Simulation summary

r2SCAN meta-GGA gives Fe₂GdGeP [I4mm] a unit cell volume (10 atoms) of 157.6 Å³.
r2SCAN meta-GGA gives Cu₂Co [P6̄2m] a volume of the conventional unit cell of 102.4 Å³ and a number of atoms in the cell of 9.
HSE06 hybrid DFT predicts that NbKSi₂O₇ [P4bm] has a volume of the unit cell (Z = 4) of 627.9 Å³.
r2SCAN meta-GGA gives Au₃NaSe₂ [P3̄m1] a volume of the unit cell (6 atoms) of 161.0 Å³.
r2SCAN meta-GGA predicts that Cd2Sn3O8 [C2/m] has a volume of the conventional unit cell of 355.6 Å³, a number of formula units Z of 2 and a volume per atom of 13.68 Å³.
HSE06 hybrid DFT gives RuTa₃ [Immm] a volume of the conventional unit cell (8 atoms) of 133.9 Å³ and a volume per atom of 16.74 Å³.
r2SCAN meta-GGA predicts that CoZr₂Hf [Cmcm] has a volume of the unit cell (Z = 4) of 314.4 Å³.
revPBE+D3 predicts that siderite (iron carbonate) (remark: D3 may have made this false) has a volume of the conventional unit cell (hexagonal axes) of 293.1 Å³ and a number of formula units Z of 6.
rev-vdW-DF2 predicts that InSbTe₃ [Cmm2] has a volume of the unit cell (20 atoms) of 648.8 Å³.
r2SCAN meta-GGA predicts that Ag₃Pd₆Sb [P2₁/m] has a unit cell volume (Z = 2) of 325.2 Å³ and a volume per atom of 16.26 Å³.
r2SCAN meta-GGA predicts that Hf₃SrN₄ [R3̄m] has a unit cell volume (hexagonal axes, Z = 3) of 307.7 Å³ and a volume per atom of 12.82 Å³.
r2SCAN+rVV10 gives Ni2Mn3V3O12 [R3] a volume of the unit cell (hexagonal axes) of 583.2 Å³, a number of atoms in the cell of 60 and a volume per atom of 9.720 Å³.
GGA-PBE predicts that SnPbCs₂Cl₆ [P4/mmm] has a conventional cell volume (Z = 1) of 366.8 Å³.
GGA-PBEsol gives Cs2SnCl6 [I4/mmm] a volume of the conventional unit cell of 556.1 Å³, a number of formula units Z of 2 and a volume per atom of 30.89 Å³.
r2SCAN meta-GGA predicts that Lu₂NO [R3̄m] has a cell volume (hexagonal axes, 12 atoms) of 156.7 Å³.
GGA-PBEsol gives HfK₂H₆ [P6̄2m] a conventional cell volume (9 atoms) of 110.2 Å³.
GGA-PBEsol predicts that PtCo₃Ge₄ [C2/m] has a cell volume V (16 atoms) of 218.8 Å³.
vdW-DF3-opt1 predicts that Ti2Au2NiCuZn2 [P-4m2] has a unit-cell volume (8 atoms) of 115.0 Å³.
PBEsol+D3(BJ) predicts that K₅RbP₂ [P3m1] has a conventional cell volume of 260.1 Å³, a number of formula units Z of 1 and a volume per atom of 32.51 Å³.
r2SCAN meta-GGA predicts that Nb₄BiRbO₁₂ [R3] has a unit cell volume (hexagonal axes, 54 atoms) of 759.2 Å³.
PBE+U gives Fe₂AgF₇ [C2/c] a unit cell volume of 565.6 Å³ and a number of atoms in the cell of 40.
r2SCAN meta-GGA predicts that Y2Al3 [Cmcm] has a unit cell volume of 446.6 Å³ and a number of atoms in the cell of 20.
r2SCAN meta-GGA gives Tc₂SmGe₂ [I4/mmm] a volume of the unit cell (10 atoms) of 184.9 Å³.
HSE06 hybrid DFT predicts that AlCuSSe [I2₁2₁2₁] has a conventional cell volume (16 atoms) of 323.1 Å³ and a volume per atom of 20.19 Å³.
SevenNet-0 (machine-learned potential) predicts that YSbO₂F₂ [P4̄m2] has a unit cell volume (6 atoms) of 84.07 Å³.
PBE+U gives HfNF [F-43m] a unit cell volume of 139.5 Å³ and a number of formula units Z of 4.
r2SCAN meta-GGA predicts that Hg₂Sb₄O₅Br₄ [C2/c] has a unit cell volume (60 atoms) of 1572 Å³.
r2SCAN meta-GGA gives Cu₂LiP₂ [I4/mmm] a cell volume (Z = 2) of 141.2 Å³.
r2SCAN meta-GGA gives Ge₂Se₃Cl₂ [Cm] a unit cell volume of 416.9 Å³, a number of formula units Z of 2 and a volume per atom of 29.78 Å³.
r2SCAN meta-GGA gives AgK₄Cl₅ [I4] a cell volume V (20 atoms) of 580.3 Å³.
rVV10 predicts that B19 AuTi martensite has a cell volume (Z = 2) of 70.02 Å³.
HSE06 hybrid DFT predicts that Nb4Pd [Fmmm] has a unit cell volume of 342.0 Å³ and a number of atoms in the cell of 20.